{"formula": "Be2Si2C3", "sg": "I-4m2", "xc": "r2SCAN+rVV10", "volume of the conventional unit cell [Å³]": 122.2, "number of atoms in the cell": 14}
{"formula": "AgGaNb2S5", "sg": "P31m", "xc": "r2SCAN+rVV10", "volume of the conventional unit cell (54 atoms) [Å³]": 1063}
{"formula": "LuCuSe2", "sg": "P3m1", "xc": "r2SCAN", "volume of the conventional unit cell [Å³]": 89.20, "number of atoms in the cell": 4}
{"formula": "PtCu", "sg": "Pm-3m", "xc": "EAM (force field)", "volume of the conventional unit cell [Å³]": 24.92, "number of atoms in the cell": 2}
{"formula": "Pt3RhO5", "sg": "P-3m1", "xc": "r2SCAN", "volume of the conventional unit cell [Å³]": 220.7, "number of formula units Z": 2, "volume per atom [Å³]": 12.26}
{"formula": "InGaAl2Sb3As", "sg": "Cm", "xc": "HSE06", "volume of the conventional unit cell [Å³]": 372.1, "number of formula units Z": 2}
{"formula": "In2GaAlO6", "sg": "R3", "xc": "RPBE", "volume of the conventional unit cell (hexagonal axes) [Å³]": 342.1, "number of formula units Z": 3, "volume per atom [Å³]": 11.40}
{"formula": "SrI2", "sg": "Fm-3m", "xc": "PBE", "volume of the conventional unit cell (12 atoms) [Å³]": 521.0}
{"formula": "NaAgO", "sg": "I4/mmm", "xc": "r2SCAN", "volume of the conventional unit cell [Å³]": 407.0, "number of formula units Z": 8, "volume per atom [Å³]": 16.96}
{"formula": "tetragonal BiOCl", "xc": "r2SCAN", "volume of the conventional unit cell [Å³]": 115.0, "number of atoms in the cell": 6}
{"formula": "SrCa5Te6", "sg": "C2/m", "xc": "r2SCAN+rVV10", "volume of the conventional unit cell [Å³]": 787.0, "number of atoms in the cell": 24}
{"formula": "PbSi3Ge4", "sg": "P3m1", "xc": "PBE", "volume of the conventional unit cell [Å³]": 195.1, "number of formula units Z": 1, "volume per atom [Å³]": 24.39}